Calculations on monoclinic CaMgGe$_2$O$_6$ [C2/c] with r2SCAN + spin-orbit coupling yield a valence spin splitting of 0.00 meV, a valence spin splitting coefficient α of 0.00 eV Å, a conduction spin splitting of 0.00 meV and a conduction spin splitting coefficient α of 0.00 eV Å. With r2SCAN + spin-orbit coupling, we obtain for triclinic KTaSiS$_5$ [P$\bar{1}$] a valence spin splitting of 0.00 meV, a valence spin splitting coefficient α of 0.00 eV Å, a conduction spin splitting of 0.00 meV and a conduction spin splitting coefficient α of 0.00 eV Å. Calculations on monoclinic KLiCd$_3$O$_4$ [Cm] with r2SCAN + spin-orbit coupling yield a valence spin splitting of 0.00 meV, a valence spin splitting coefficient α of 0.11 eV Å and a conduction spin splitting of 0.00 meV. With r2SCAN + spin-orbit coupling, we obtain for C8H13Br2NO4 [P21] a valence spin splitting of 15 meV, a valence spin splitting coefficient α of 0.07 eV Å and a conduction spin splitting of 0.00 meV.